formula	space group	theory	result
NaFe3Ni4Sb4	P-43m, no. 215	r2SCAN	cell volume V 206.4 Å³; number of atoms in the cell 12; volume per atom 17.20 Å³
Zn2CoTa2O8	C2/c, no. 15	r2SCAN	cell volume V 581.9 Å³; number of atoms in the cell 52
Ag2InAlTe4	I-4, no. 82	HSE06+D3	cell volume V 492.0 Å³; number of formula units Z 2
Ni8AgAu	P2/m, no. 10	r2SCAN	cell volume V (10 atoms) 121.2 Å³